Simulation summary

Crystal & Space group & Theory & Result \\
\hline
La2AgAl3 & Cm & DFT (r2SCAN) & lightness in the CIE L*a*b* color space 80; CIELAB a* 0.00; b* -1; C* value in CIELAB color space 1 \\
fcc Au(100) on a tetragonal AgAlSe$_{2}$(110) substrate, coincidence cell 3 & - & r2SCAN+rVV10 & minimum distance across the interface d$_{min}$ 2.47 Å; interface dipole potential 0.00336 eV \\